DFT results

At the r²SCAN+rVV10 level, Sr4N2Br (R-3m, #166) shows a L* value of 51, an a* value of -2, a CIELAB b* of -8 and a C* of 8.
At the r²SCAN+U level, BaCo(CO3)F2 (P63) shows a ΔEf of -2.52 eV/atom.
At the DFT (r2SCAN) level, TmCoSn (Pnma, #62) (remark: metallic, and in good metals electrons carry most of the heat) shows a B/G of 1.55, a longitudinal sound velocity of 3.97 km s⁻¹, a S-wave velocity VS of 2.33 km s⁻¹, an average acoustic velocity of 2.59 km s⁻¹, a Debye characteristic temperature of 283 K and a minimum lattice contribution to the thermal conductivity of 0.65 W/m-K.
At the r²SCAN + spin-orbit coupling level, Ag2SnSiS4 (Pmn21) shows an intrinsic σ/τ at 900 K of 7.5e-05 ×10¹⁸ per Ω m s.